DFT results

According to r²SCAN, the (001) surface of Zr3Fe (C2/m) (ending in Zr over Fe) has a sphere-integrated magnetisation of the outermost iron atoms of 1.36 μ_B. According to r²SCAN, Mg3Ni20B6 (Fm-3m) has a K$_0$ of 215 GPa. According to r²SCAN+U, AlCrNbO$_6$ (P4$_2$nm) has an O 2p electron count per atom (filled states) of 4.9 and an O 2p-band center vs. VBM (occupied states) of -3.18 eV. According to r²SCAN+rVV10, BiZr$_2$Se$_6$ (C2/m) has a Zr 4d electron count per atom (filled states) of 2.6, a Bi 6s electron count per atom (filled states) of 1.9, a barycentre of the filled part of the Bi 6s band referenced to the Fermi energy of -10.29 eV, a Bi 6p electron count per atom (filled states) of 2.3, a Se 4p electron count per atom (filled states) of 4.5 and a barycentre of the filled part of the Se 4p band referenced to the Fermi energy of -2.10 eV.